DFT results

| formula | space group | theory | unit-cell volume [Å³] | number of formula units Z | volume per atom [Å³] |
|---|---|---|---|---|---|
| CaO | F-43m | MS-B86bl | 148.9 | 4 | 18.61 |